Simulation summary

Compound; Symmetry; Case; Method; Result
Ca₂HgO₃ (calcium mercury oxide); No. 166; -; SevenNet-0 (machine-learned potential); lowest zone-center optical phonon frequency (negative if imaginary) 83.99 cm^-1
zircon (ZrSiO₄); -; magnesium interstitial defect (Mgᵢ); DFT (r2SCAN); "Mg–host binding energy for a single guest atom -3.86 eV; insertion voltage for a single Mg atom -1.93 V; ΔV on adding one Mg atom 16.6 Å3; ΔM_tot of the cell on adding one Mg atom 1.99 μB"
BaLaN (barium lanthanum nitride); No. 129; -; AM05; theoretical energy gap 0.00 eV
NiMoO₃ (nickel molybdenum oxide); No. 148; (0001) biaxial strain, ε = +2%; v2-sregTM; magnetic moment per atom 0.20 Bohr magnetons per atom
face-centered cubic Al (111)/hexagonal Dy (0001) stack; -; -; r2SCAN+rVV10; "work of separation per unit area 2.66 J m⁻²; shortest nearest-neighbour distance across the interface 2.91 Å; interfacial contact potential 0.699 eV"
BiIn3Te4; Immm; -; r2SCAN+rVV10; "imaginary dielectric function ε_2 (interband only) at 3 eV 15; imaginary dielectric function ε_2 (interband only) at 5 eV 4.7"
intermetallic Mg₃Cu₈Sn; No. 160; -; DFT (r2SCAN); volume 14.2 Å^3/atom
NaAuPaTe₃ (sodium gold protactinium telluride); No. 11; -; r2SCAN+rVV10; magnitude of the Pa spin magnetic moment with spin-orbit coupling 0.93 μB